First-principles data

r2SCAN meta-GGA run on HfTi2N4 in P4_122 finished: total magnetic moment = 0.00 μB per formula unit
r2SCAN+U run on MoO3 in Pna2_1 finished: total magnetic moment per formula unit = 0.00 μB
DFT (PBE) run on FeCo2Pt in Pmmm (remark: another spin order may be lower) finished: magnetic moment = 6.30 μB per formula unit
PBEsol+SOC run on GaPV2O8 in C2/m (remark: another spin order may be lower) finished: total magnetic moment per formula unit = 2.00 μB
r2SCAN+U run on Na2FeRhO6 in P2_1/c finished: magnetic moment = 0.00 μB/formula unit
mBEEF run on EuSrTi2O6 in I-42m (remark: another spin order may be lower) finished: net moment per formula unit = 6.98 μB
r2SCAN meta-GGA run on Hf2GeN4 in P4_122 finished: magnetic moment per formula unit = 0.00 μB
HSEsol run on MnCoB2 in Pmc2_1 finished: total spin moment = 3.80 μB/formula unit
r2SCAN meta-GGA run on LiAlSeBr2 in Cc finished: total magnetic moment = 0.00 μB/formula unit
r2SCAN meta-GGA run on MgAg2Au in I4/mmm finished: magnetic moment = 0.00 μB/formula unit
DFT (PBEsol) run on CaRuO2S in P4/mmm (remark: doubtful) finished: net moment = 0.02 μB/formula unit
DFT (PBEsol) run on Zr2Re12P7 in P-6 finished: magnetic moment per formula unit = 0.00 μB
DFT (PBEsol) run on Sr2LaO3 in I4/mmm finished: magnetic moment = 0.00 μB per formula unit
vdW-DF-cx run on TaPo2Te3 in Cmcm finished: magnetic moment per formula unit = 0.00 μB
r2SCAN+U run on Mn2WO6 in Cm (remark: the magnetic order is undecided) finished: net moment per formula unit = 8.00 μB
r2SCAN meta-GGA run on Mn4Pt12B in Im-3m finished: total magnetic moment = 19.06 μB per formula unit